Calculations on BaCu (space group P63/mmc, No. 194) with r2SCAN+rVV10 yield a real part of the relative permittivity at 633 nm of -9.8 and an ε″(633 nm) of 9.1. Calculations on Fe12Si2O21(OH)2 (space group C2, No. 5) with derived from the RPA on the spins' coupling (on r2SCAN+U's orbitals) yield an EFM − E_AFM for the lowest antiparallel configuration (RPA) of 217 meV per magnetic atom. With DFT-r2SCAN, we obtain for B2 ErZn (space group Pm-3m, No. 221) a density of electronic states at εF of 0.85 per eV per atom. Calculations on Ca3Cr3N5 (space group P-1, No. 2) with DFT-r2SCAN yield a ratio of bulk to shear moduli (K/G) of 2.61, a P-wave velocity VP of 6.62 km/s, a transverse sound velocity of 3.33 km/s, an average sound velocity of 3.74 km/s, a Debye temperature θD of 469 K and a κL,min of 1.3 W/(m K). Calculations on I-42d ZnSnAs2(100) on P-4m2 AlInP2(001) [zincblende (100)], fit 4 with DFT-HSE06 (remark: not checked against measurements) yield a valence band step from AlInP2 to ZnSnAs2 of 0.77 eV and a conduction band step from AlInP2 to ZnSnAs2 of -0.76 eV. Calculations on TaVMn (space group Imma) with DFT-r2SCAN yield a shear modulus of 100 GPa, a modulus of elasticity in tension of 255 GPa, a Poisson coefficient of 0.27, a ρ_calc of 11.2 g cm⁻³, a bulk modulus (K) of 189 GPa and a universal anisotropy factor AU of 0.13. Calculations on SrO3 (space group P-421m, No. 113) with MACE-MPA-0 (machine-learned potential) yield a wavenumber of the lowest-lying optical phonon at the Brillouin zone centre (negative if imaginary) of 32.26 cm⁻¹. Calculations on Rb5Au2Te (space group I4/mcm, No. 140) with DFT-r2SCAN yield an electron occupation of the 4p subshell per rubidium atom of 6.0, an occupied Rb 4p band center relative to the Fermi level of -13.42 eV, an electron occupation of the 5d subshell per gold atom of 9.9, an occupied Au 5d band center relative to the Fermi level of -4.40 eV, an electron occupation of the 5s subshell per tellurium atom of 1.9 and an occupied Te 5s band center relative to the Fermi level of -11.08 eV. Calculations on NbWSi4 (space group C2/m) with DFT-r2SCAN yield a Si–Si nearest-neighbor distance of 2.63 angstrom, a shortest W–Si bond length of 2.63 angstrom and a shortest Nb–Si bond length of 2.67 angstrom. With DFT-r2SCAN, we obtain for ScAl3B4O12 (space group C2, No. 5) a ρ_calc of 3.83 g cm⁻³, a formation energy with respect to competing phases of 67 meV per atom and a cohesive energy per atom of 6.66 eV atom⁻¹. With DFT-HSE06, we obtain for In4Ga2AlAs7 (space group C2, No. 5) (-1.6% biaxial strain in the (001) plane) a calculated bandgap of 1.00 eV. Calculations on MgSe/Hg0.625Mg0.375S0.75Te0.25, coherently strained to (110)-oriented InP with HSE06 + spin-orbit coupling yield a conduction band step from MgSe to Hg0.625Mg0.375S0.75Te0.25 of -1.484 eV, a valence band step from Hg0.625Mg0.375S0.75Te0.25 to MgSe of -1.116 eV, a calculated Eg(MgSe) of 3.533 eV and a calculated Eg(Hg0.625Mg0.375S0.75Te0.25) of 0.934 eV. Calculations on Cu5Sn (space group C2, No. 5) with DFT-r2SCAN yield an elastic tensor component C11 of 170 GPa, an elastic tensor component C12 of 143 GPa, an elastic tensor component C13 of 94.4 GPa, an elastic tensor component C22 of 174 GPa, an elastic tensor component C23 of 92.7 GPa and an elastic tensor component C33 of 239 GPa. With r2SCAN+rVV10, we obtain for ordered Cs2TeSe1.5S0.5 (space group Pm, No. 6) a formation energy from the elements of -1.03 eV atom⁻¹. Calculations on BaSrYSbO6 (space group F-43m, No. 216) with DFT-r2SCAN yield an elastic tensor component C11 of 286 GPa, an elastic tensor component C12 of 69.3 GPa and an elastic tensor component C44 of 51.1 GPa. With r2SCAN+rVV10 with HSE06 band edges, we obtain for nitrogen replacing selenium (N_Se) in InSbSe (space group Pm, No. 6) (site 1a at 0.6 0 0.86) a zero-phonon line energy E_ZPL for capture of an electron by the defect with charge 0 of 1.09 eV, a lattice reorganization energy λ (e⁻ capture, initial q = 0) of 0.12 eV, a luminescence peak if a centre of charge 0 captures an electron radiatively of 0.97 eV and an emission FWHM at 300 K for electron capture in charge state 0 of 0.18 eV. Calculations on holes in LiScO2 (space group I41/amd, No. 141) with r2SCAN + spin-orbit coupling yield a maximum power factor per unit relaxation time (PF/τ) at 300 K of 40 ×10¹⁰ W/(m K² s), a maximum power factor per unit relaxation time (PF/τ) at 600 K of 83 ×10¹⁰ W/(m K² s) and a maximum power factor per unit relaxation time (PF/τ) at 900 K of 110 ×10¹⁰ W/(m K² s). Calculations on Ba2GeO4 (space group Pnma, No. 62) with DFT-r2SCAN yield an RMS atomic displacement (Ba, a axis, 298 K) of 0.129 angstrom, a root mean square displacement (RMSD) of Ba along the crystallographic b axis at 298 K of 0.105 angstrom, a Ba c-axis RMS displacement at 298 K of 0.110 angstrom, an RMS atomic displacement (Ge, a axis, 298 K) of 0.095 angstrom, a root mean square displacement (RMSD) of Ge along the crystallographic b axis at 298 K of 0.090 angstrom and a Ge c-axis RMS displacement at 298 K of 0.077 angstrom. With DFT-r2SCAN, we obtain for Y8GaGe5 (space group I-4, No. 82) an optical reflectivity R at 450 nm of 38 %, an optical reflectivity R at 550 nm of 45 %, an optical reflectivity R at 633 nm of 46 % and an optical reflectivity R at 650 nm of 47 %. Calculations on fluorine replacing tellurium (F_Te) in ScInTe3 (space group Cmc21, No. 36) (site 4a at 0 0.4 0.69) with r2SCAN+rVV10 with HSE06 band edges yield an unpaired electron number in the q = +1 state of 0.00, an unpaired electron number in the q = 0 state of 1 and an unpaired electron number in the q = -1 state of 0.00. Calculations on Hf2PdZnGe2 (space group Pmc21, No. 26) with DFT-r2SCAN yield a Fermi-level DOS including spin-orbit effects of 0.59 per eV per atom. Calculations on FrSiS3 (space group Cc, No. 9) with r2SCAN+rVV10 yield a formation energy from the elements of -1.02 eV atom⁻¹. Calculations on Ac3US7 (space group Cmcm, No. 63) with r2SCAN+rVV10 yield an average QTAIM atomic volume of Ac of 24.8 Å3, an average QTAIM atomic volume of U of 18.6 Å3 and an average QTAIM atomic volume of S of 32.1 Å3. With r2SCAN with HSE06 band edges, we obtain for Li on Mg's site in Mg2GaSbN4 (space group Pmn21) (remark: further charges may be stable) an unpaired electron number in the q = 0 state of 1 and an unpaired electron number in the q = -1 state of 0.00.